Computed values

| crystal | symmetry | theory | static permittivity | experimental value |
|---|---|---|---|---|
| cinnabar (mercury(II) sulfide) | P3₂21 | r2SCAN and r2SCAN+rVV10 | 16.9 | static permittivity = 20 (cinnabar, at 1 MHz) |